Calculated properties

## ScZr2Al2 intermetallic in P4/mbm
r2SCAN results
E_above_hull: 61 meV per atom
atomisation energy per atom: 4.93 eV/atom
DOS(EF): 1.09 per eV per atom
band-structure Sommerfeld coefficient γ_band: 12.80 mJ/(mol K²)
density: 4.49 g cm⁻³

## Pd7Ga3 intermetallic in C2/m
r2SCAN results
E_above_hull: 1 meV per atom
atomisation energy per atom: 4.31 eV/atom
DOS(EF): 0.28 per eV per atom
band-structure Sommerfeld coefficient γ_band: 6.6 mJ/(mol K²)
density: 10.82 g cm⁻³

## In-substituted PdSn (2 of 12 Sn sites)
r2SCAN results
relative formation volume: -8.36 %
formation energy relative to the pure elements: -0.576 eV/atom
signed distance to the convex hull of competing phases (negative if stable): -0.0010 eV/atom

## BaFe2(P2O7)2 in C2/c
r2SCAN+U results
constant-volume heat capacity (Cv, 50 K): 57 J/(mol K)
constant-volume heat capacity (Cv, 100 K): 143 J/(mol K)
constant-volume heat capacity (Cv, 200 K): 265 J/(mol K)
constant-volume heat capacity (Cv, 298 K): 340 J/(mol K)
constant-volume heat capacity (Cv, 600 K): 452 J/(mol K)
constant-volume heat capacity (Cv, 1000 K): 494 J/(mol K)

## Nb2Co3Ge in P63/mmc
PBEsol+DMFT results
electronic specific heat coefficient Cel/T: 20.526 mJ/(mol K²)

## yttrium gallium antimonide Y6GaSb2 in P-62m
r2SCAN+rVV10 results
E_above_hull: 0.0 meV per atom
atomisation energy per atom: 4.72 eV/atom
DOS(EF): 0.76 per eV per atom
band-structure Sommerfeld coefficient γ_band: 16.02 mJ/(mol K²)
density: 5.65 g cm⁻³
ΔHf (incl. SOC): -0.867 eV/atom

## calcium palladium indium germanide Ca2Pd4InGe3 in P-4m2
r2SCAN results
E_above_hull: 39 meV per atom
atomisation energy per atom: 4.16 eV/atom
DOS(EF): 0.45 per eV per atom
band-structure Sommerfeld coefficient γ_band: 10.7 mJ/(mol K²)
density: 7.15 g cm⁻³

## CoV2S6 in C2/m
r2SCAN+rVV10 results
E_above_hull: 144 meV per atom
atomisation energy per atom: 4.43 eV/atom
DOS(EF): 0.15 per eV per atom
band-structure Sommerfeld coefficient γ_band: 3.15 mJ/(mol K²)
density: 3.80 g cm⁻³

## Cu2HfSn intermetallic in P63/mmc
r2SCAN results
E_above_hull: 0.0 meV per atom
atomisation energy per atom: 4.57 eV/atom
DOS(EF): 0.20 per eV per atom
band-structure Sommerfeld coefficient γ_band: 1.88 mJ/(mol K²)
density: 10.63 g cm⁻³
ΔHf (incl. SOC): -0.219 eV/atom

## TiCo3Ga2 in P4/mmm
r2SCAN results
E_above_hull: 98 meV per atom
atomisation energy per atom: 4.39 eV/atom
DOS(EF): 0.29 per eV per atom
band-structure Sommerfeld coefficient γ_band: 4.08 mJ/(mol K²)
density: 8.24 g cm⁻³

## CoNi intermetallic in C2/m
PBEsol+DMFT results
electronic specific heat coefficient Cel/T: 40.60 mJ/(mol K²)

## Ti6CN2 in P42/mnm, (001) slab, 4.6 Å slab
PBEsol+DMFT results
electronic specific heat coefficient Cel/T: 29.988 mJ/(mol K²)

## chalcopyrite LiGaTe2 in I-42d
r2SCAN+rVV10 results
constant-volume heat capacity (Cv, 50 K): 37.6 J/(mol K)
constant-volume heat capacity (Cv, 100 K): 62.8 J/(mol K)
constant-volume heat capacity (Cv, 200 K): 85.6 J/(mol K)
constant-volume heat capacity (Cv, 298 K): 92.8 J/(mol K)
constant-volume heat capacity (Cv, 600 K): 98.0 J/(mol K)
constant-volume heat capacity (Cv, 1000 K): 99.2 J/(mol K)

## Mg5AuGa2 intermetallic in Pbam
r2SCAN results
E_above_hull: 48 meV per atom
atomisation energy per atom: 2.46 eV/atom
DOS(EF): 0.31 per eV per atom
band-structure Sommerfeld coefficient γ_band: 5.92 mJ/(mol K²)
density: 4.94 g cm⁻³
ΔHf (incl. SOC): -0.260 eV/atom

## Mg5Zn4 intermetallic in C2/m
r2SCAN results
E_above_hull: 76 meV per atom
atomisation energy per atom: 1.64 eV/atom
DOS(EF): 0.33 per eV per atom
band-structure Sommerfeld coefficient γ_band: 6.93 mJ/(mol K²)
density: 3.70 g cm⁻³

## lanthanum iron rhodium silicide LaFeRhSi2 in I-4m2
r2SCAN results
E_above_hull: 42 meV per atom
atomisation energy per atom: 5.46 eV/atom
DOS(EF): 0.58 per eV per atom
band-structure Sommerfeld coefficient γ_band: 6.85 mJ/(mol K²)
density: 6.81 g cm⁻³

## Co2HfIn in Fm-3m
r2SCAN results
E_above_hull: 0.0 meV per atom
atomisation energy per atom: 4.86 eV/atom
DOS(EF): 0.27 per eV per atom
band-structure Sommerfeld coefficient γ_band: 2.52 mJ/(mol K²)
density: 11.19 g cm⁻³
ΔHf (incl. SOC): -0.305 eV/atom

## YAu6In intermetallic in C2/m
r2SCAN results
E_above_hull: 29 meV per atom
atomisation energy per atom: 3.81 eV/atom
DOS(EF): 0.32 per eV per atom
band-structure Sommerfeld coefficient γ_band: 6.00 mJ/(mol K²)
density: 15.06 g cm⁻³
ΔHf (incl. SOC): -0.430 eV/atom

## bismuth chromium telluride BiCrTe2 in R-3m
r2SCAN+rVV10 results
E_above_hull: 106 meV per atom
atomisation energy per atom: 3.06 eV/atom
DOS(EF): 0.28 per eV per atom
band-structure Sommerfeld coefficient γ_band: 2.64 mJ/(mol K²)
density: 7.28 g cm⁻³
ΔHf (incl. SOC): -0.250 eV/atom

## Zr8Cu intermetallic in I4/mmm
r2SCAN results
E_above_hull: 127 meV per atom
atomisation energy per atom: 5.41 eV/atom
DOS(EF): 1.27 per eV per atom
band-structure Sommerfeld coefficient γ_band: 26.82 mJ/(mol K²)
density: 6.69 g cm⁻³

## PtInSb in F-43m
r2SCAN results
E_above_hull: 110 meV per atom
atomisation energy per atom: 4.00 eV/atom
DOS(EF): 0.30 per eV per atom
band-structure Sommerfeld coefficient γ_band: 2.10 mJ/(mol K²)
density: 10.55 g cm⁻³
ΔHf (incl. SOC): -0.441 eV/atom

## VRu2Si in Fm-3m, at 7.5 GPa
PBEsol+DMFT results
remark: not the ground state
electronic specific heat coefficient Cel/T: 13.780 mJ/(mol K²)

## spinel CdIn2O4 in Fd-3m
r2SCAN results
vibrational contribution to the entropy at 50 K: 13.3 J/(mol K)
vibrational contribution to the entropy at 100 K: 43.4 J/(mol K)
vibrational contribution to the entropy at 200 K: 105.0 J/(mol K)
vibrational contribution to the entropy at 298 K: 156.8 J/(mol K)
vibrational contribution to the entropy at 600 K: 265.3 J/(mol K)
vibrational contribution to the entropy at 1000 K: 351.4 J/(mol K)

## Hf6MnCo5 intermetallic in Cmmm
r2SCAN results
E_above_hull: 28 meV per atom
atomisation energy per atom: 5.76 eV/atom
DOS(EF): 0.47 per eV per atom
band-structure Sommerfeld coefficient γ_band: 13.3 mJ/(mol K²)
density: 12.44 g cm⁻³
ΔHf (incl. SOC): -0.351 eV/atom

## hafnium carbide Hf2C in R-3m
PBEsol results
softest optical mode frequency at q = 0 (negative if unstable): 141.6 1/cm
average linear thermal expansion coefficient at room temperature: 5.167 ×10⁻⁶ K⁻¹
mean Gruneisen parameter ⟨γ⟩ (300 K): 1.046
CP(T = 300 K): 62.97 J/(mol K)
S_298.15: 81.42 J/(mol K)

## non-crystalline molybdenum-tungsten-boron-nitrogen (44 at.% Mo, 6 at.% W, 40 at.% B and 10 at.% N)
r2SCAN results
remark: a learned potential made the glass
Fermi-level density of states: 0.42 per eV per atom
Sommerfeld constant from the bare density of states: 1.19 ×10⁻⁴ k_B/K per atom

## La2AsSe in R-3m
r2SCAN+rVV10 results
E_above_hull: 0.0 meV per atom
atomisation energy per atom: 5.66 eV/atom
DOS(EF): 0.39 per eV per atom
band-structure Sommerfeld coefficient γ_band: 3.68 mJ/(mol K²)
density: 6.23 g cm⁻³

## amorphous Sb39Ge17Te44
r2SCAN+rVV10 results
remark: a learned potential made the glass
lattice vibrational entropy at room temperature: 5.81 k_B per atom
E_ZPE: 18.6 meV per atom

## zinc iridium telluride ZnIr2Te4 in Fd-3m
r2SCAN+rVV10 results
vibrational contribution to the entropy at 50 K: 27.3 J/(mol K)
vibrational contribution to the entropy at 100 K: 90.3 J/(mol K)
vibrational contribution to the entropy at 200 K: 189.7 J/(mol K)
vibrational contribution to the entropy at 298 K: 254.8 J/(mol K)
vibrational contribution to the entropy at 600 K: 373.8 J/(mol K)
vibrational contribution to the entropy at 1000 K: 462.7 J/(mol K)

## CuAlSe2 in R3m
r2SCAN results
constant-volume heat capacity (Cv, 50 K): 32.8 J/(mol K)
constant-volume heat capacity (Cv, 100 K): 61.2 J/(mol K)
constant-volume heat capacity (Cv, 200 K): 84.8 J/(mol K)
constant-volume heat capacity (Cv, 298 K): 92.4 J/(mol K)
constant-volume heat capacity (Cv, 600 K): 97.6 J/(mol K)
constant-volume heat capacity (Cv, 1000 K): 99.2 J/(mol K)

## vanadium telluride V3Te in Pm-3n
r2SCAN+DMFT at 600 K with a fixed double counting results
magnetic-ion share of the DMFT DOS at the gap edge where that share is smaller (0 if gapless or if a wide band sets the gap): 0.00 %
electronic heat capacity coefficient by DMFT: 7.2 mJ/(mol K²)

## barium zirconium selenide Ba4ZrSe6 in R-3c
r2SCAN+rVV10 results
constant-volume heat capacity (Cv, 50 K): 132 J/(mol K)
constant-volume heat capacity (Cv, 100 K): 219 J/(mol K)
constant-volume heat capacity (Cv, 200 K): 258 J/(mol K)
constant-volume heat capacity (Cv, 298 K): 267 J/(mol K)
constant-volume heat capacity (Cv, 600 K): 273 J/(mol K)
constant-volume heat capacity (Cv, 1000 K): 274 J/(mol K)